Crystal & Space group & System & Method & Remark & Result & expt. \\
\hline
orthorhombic La$_{4}$FeSn$_{8}$ & No. 25 & - & r²SCAN & - & volume dependence of the magnetic moment, ∂ln m/∂ln V 0.32; B 54.0 GPa & - \\
triclinic YMnGeO$_{5}$ & No. 2 & neutral vacant Mn site (VMn) (site 1 of 2), 32-atom supercell, referenced to the pure elements & PBEsol & - & defect formation enthalpy ΔH$_{f}$ 4.3 eV & - \\
Ba2SrAu2 & P4/mbm & - & r²SCAN & - & V$_{zz}$ at the Ba nucleus -4.69 ×10²¹ V/m²; Ba quadrupolar asymmetry parameter η$_{Q}$ 0.34; magnitude of the Ba quadrupole coupling constant 26.7 MHz; maximum barium nuclear quadrupole resonance (NQR) frequency 13.6 MHz; V$_{zz}$ at the Sr nucleus 2.12 ×10²¹ V/m²; Sr quadrupolar asymmetry parameter η$_{Q}$ 0.00 & - \\
Mg2GeSe4 & Pnma & - & r²SCAN & - & calculated minimum direct band gap 2.00 eV & band gap = 2.02 eV (orthorhombic, single crystal) \\
cubic Al$_{8}$SbAs$_{7}$ & No. 216 & - & r²SCAN & - & electron Fröhlich coupling constant 0.191; conduction-band polaron binding energy 9.2 meV; electron effective mass including polaronic renormalisation 0.28 m0; Fröhlich α (holes) 0.266; polaron binding energy for holes 13 meV; polaron-renormalised hole mass 0.55 m0 & - \\
(100)-oriented tetragonal SnGeO$_{4}$ surface & No. 109 & d$_{slab}$ = 9.8 Å & PBEsol & doubtful: the cell isn't fully relaxed & calculated minimum direct band gap 0.805 eV & - \\
cubic CaIn$_{5}$O$_{8}$ & No. 216 & - & r²SCAN & - & DOS at the Fermi level 0.094 per eV per atom & - \\
Sn$_{0.79}$Si$_{0.14}$Ga$_{0.07}$O$_{1.965}$ glass & - & - & r²SCAN with HSE06's shift & a learned potential made the glass & calculated optical band gap (Tauc) 2.519 eV; refractive index (633 nm) 1.979 & - \\
triclinic C$_{12}$H$_{9}$Br$_{2}$NO$_{2}$S & No. 2 & - & r²SCAN+rVV10 & - & hole effective mass m$_{h}$* at 3° from [100] 4.8 m0; hole effective mass m$_{h}$* at 5° from the b* axis 19 m0 & - \\
tetragonal W$_{5}$Mo$_{4}$ & No. 139 & under 2.5 GPa pressure & HSE06 & - & calculated bandgap energy 0.0 eV & - \\
MgTi3N4 & Cmmm & - & r²SCAN & - & optical dielectric constant (real part, 633 nm) 1.0; imaginary dielectric function ε$_{2}$(633 nm) 2.8 & - \\
orthorhombic Zn$_{4}$SeTe$_{3}$ & No. 38 & - & PBEsol & - & average volume per atom 26 Å3/atom & - \\